Ta3Ir12Ge2 [P21/m, No. 11] | r2SCAN meta-GGA | net magnetic moment per formula unit 0.00 μB
SrOsFeO6 [P-31m, No. 162] | DFT (PBEsol) (remark: not the ground state; doubtful) | total magnetic moment per formula unit 2.74 μB
RuPtAgAl [F-43m, No. 216] | WC (remark: doubtful: the smearing may have much effect on the result) | total spin moment 0.00 μB/formula unit
RbBaAlF6 [P3m1, No. 156] | HSE06 hybrid DFT | total magnetic moment 0.00 μB per formula unit
NaGaP [C2/m, No. 12] | r2SCAN meta-GGA | net magnetic moment per formula unit 0.00 μB
Li2MgTl [F-43m, No. 216] | r2SCAN meta-GGA | magnetic moment 0.00 μB/formula unit
divanadium hydride [P-3m1, No. 164] | r2SCAN meta-GGA | net moment 0.00 μB per formula unit
Y5Te3 [Pnma, No. 62] | r2SCAN meta-GGA | magnetic moment 0.00 μB per formula unit